Formula & Space group & Functional & Result \\
\hline
Pr12Ni6Tl & No. 204 & DFT (r2SCAN) & conventional cell volume (Z = 2) 1039 Å³ \\
RbNa2P & No. 59 & SCAN+rVV10 & conventional cell volume (8 atoms) 235.2 Å³ \\
Ca2PtSi & No. 63 & DFT (r2SCAN) & conventional cell volume (Z = 4) 350.2 Å³ \\
Ti2VCoZnSi & Pc & DFT (r2SCAN) & conventional cell volume (48 atoms) 655.2 Å³ \\